r²SCAN+rVV10 with HSE06 band edges gives a tetragonal W5Si3(100)/orthorhombic MgSiN2(100) stack, lattice match 2 (remark: this method failed a lab check: a barrier's change between two metals on one substrate) a φ_Bn of 2.99 eV and a φ_Bp of 2.59 eV.
r²SCAN+rVV10 predicts that PtGe2Te2Se2 in C2/m has an E above hull of 61 meV/atom, a crystal binding energy relative to isolated atoms of 3.81 eV/atom, a density ρ of 7.06 g/cc and a formation enthalpy with spin-orbit coupling of -0.276 eV/atom.